Computed values

formula, space group, method, result
LaIn3Se6, P21/m, hybrid DFT (HSE06), theoretical energy band gap 1.00 eV
Ca2ScPt7As3, I-4m2, "the bands' velocities (r²SCAN, with PBEsol's spin-orbit correction)", "unscreened plasma frequency (r2SCAN, spin-orbit corrected where applicable) 2.39 eV"